DFT results

| Formula | Symmetry | Theory | O p-orbital contribution to the top of the valence band [%] |
|---|---|---|---|
| tetragonal LaFeAsO | - | r²SCAN | 1 |
| PbCdOCl2 | P21/c, no. 14 | r²SCAN | 52 |
| O'3-NaNiO2 | C2/m | r²SCAN | 60 |